Computed values

## C2H8I6N4S2 (C2/c)
r2SCAN+rVV10 results
volume per atom: 19.6 Å3/atom

## ordered AlAs$_{0.2}$Sb$_{0.8}$ (R3m)
r2SCAN results
volume per atom: 28.1 Å3/atom